EAM (force field) gives TiMoCoAl5 (P4/mmm) a volume of the conventional unit cell (8 atoms) of 129.0 Å³ and a volume per atom of 16.12 Å³.